At the r²SCAN level, InRh4Sr2Ge3 (space group P-4m2, No. 115) shows a mean net atomic charge of Sr from Bader analysis of 1.40 e, a mean net atomic charge of Rh from Bader analysis of -0.79 e, a mean net atomic charge of In from Bader analysis of 0.43 e and a mean net atomic charge of Ge from Bader analysis of -0.02 e.
According to r²SCAN, Ir4MgY2Si3 (space group P-4m2, No. 115) has a mean net atomic charge of Y from Bader analysis of 1.83 e, a mean net atomic charge of Mg from Bader analysis of 1.57 e, a mean net atomic charge of Ir from Bader analysis of -1.98 e and a mean net atomic charge of Si from Bader analysis of 0.89 e.